Simulation summary

## Ti5CuSb3 [P63/mcm], (Cu_Sb + Sb_Cu) defect complex, charge: 0
DFT (r2SCAN) results
formation energy of a close antisite pair: 1.49 eV

## CsAg2PS4 [I222]
r2SCAN+rVV10 results
⟨V_Bader⟩(Cs): 33.5 Å^3
⟨V_Bader⟩(Ag): 23.2 Å^3
⟨V_Bader⟩(P): 10.6 Å^3
⟨V_Bader⟩(S): 27.6 Å^3

## Cd3ZnSTeSe2 [Amm2]
DFT (PBEsol) results
cell volume per atom: 27.2 Å³/atom

## Ta2CTe2 [R-3m]
HSE06+D3(BJ) results
lowest zone-centre optic mode frequency (negative when imaginary): 85.28 cm⁻¹